First-principles data

Task: estimate the r²SCAN result for InZr₃N₂ in #187.
Answer: magnetization M 0.00 μB per atom

Task: estimate the r²SCAN result for Ba₂Sr₂Zn₃ in #166.
Answer: magnetization M 0.04 μB per atom

Q: What does r²SCAN give for YTi4N5 in R-3m?
A: The magnetization M is 0.00 μB per atom.

Q: What does r2SCAN+rVV10 give for lead bismuth oxybromide in #107?
A: The magnetization M is 0.00 μB per atom.

Q: What does r²SCAN give for NbMnP in P21/m?
A: The magnetization M is 0.22 μB per atom.

Q: What does LAK give for TlTiSe₂ in #15?
A: The magnetization M is 0.25 μB per atom.

Q: What does r²SCAN give for HgZn₇Se₄S₄ in #111?
A: The magnetization M is 0.00 μB per atom.

Q: What does r²SCAN give for FeNiPtCu in #119?
A: The magnetization M is 1.05 μB per atom.

Task: estimate the PBEsol result for Ti4CoCu in P4/mmm (-0.5% biaxial strain in the (110) plane).
Answer: magnetization M 0.04 μB per atom

Task: estimate the r2SCAN+rVV10 result for Cs₂LaUSe₄ in #10.
Answer: magnetization M 0.38 μB per atom

Task: estimate the r²SCAN result for YFe₂O₄ in #166.
Answer: magnetization M 0.00 μB per atom

Task: estimate the MS2 result for RbHgSb in #194.
Answer: magnetization M 0.00 μB per atom

Task: estimate the HSE06 result for Bi₂ZrO₄S in #123.
Answer: magnetization M 0.00 μB per atom

Task: estimate the r²SCAN result for SrNi₂AsN in #63.
Answer: magnetization M 0.00 μB per atom

Task: estimate the r2SCAN+rVV10 result for C₁₆H₂₀Cu₂MgN₂O₂₂ in #2.
Answer: magnetization M 0.00 μB per atom

Q: What does r2SCAN+rVV10 give for CsLaFeS₃ in #11?
A: The magnetization M is 0.00 μB per atom.

Task: estimate the r²SCAN result for AgBe₂GaS₄ in #121.
Answer: magnetization M 0.00 μB per atom

Q: What does r²SCAN give for Co2NiIn7 in I4/mmm?
A: The magnetization M is 0.00 μB per atom.

Q: What does r2SCAN+rVV10 give for ScRh₄In₃ in #139?
A: The magnetization M is 0.00 μB per atom.

Task: estimate the WC result for Sr₃TiFe₂O₉ in #123.
Answer: magnetization M 0.45 μB per atom

Q: What does r2SCAN+U+rVV10 give for tolbachite (CuCl2) in C2/m?
A: The magnetization M is 0.00 μB per atom.

Q: What does r²SCAN give for HfCuAg₂ in #129?
A: The magnetization M is 0.00 μB per atom.

Q: What does r²SCAN give for CrRu6Al5 in Cmmm?
A: The magnetization M is 0.00 μB per atom.

Task: estimate the r²SCAN result for Sc₄BN₅ in #63.
Answer: magnetization M 0.00 μB per atom